## ZnBeSi2N4 (I-4)
DFT (r2SCAN) results
E_form: -1.1 eV atom⁻¹

## GaAl2P3 (Cc)
DFT (r2SCAN) results
E_form: -0.7 eV atom⁻¹

## Rb3CuSi4 (#59)
DFT (r2SCAN) results
E_form: -0.1 eV atom⁻¹

## CaCoNiGe2 (#131)
hybrid DFT (HSE06) results
remark: doubtful: it includes the strain energy of another functional's geometry
E_form: -0.5 eV atom⁻¹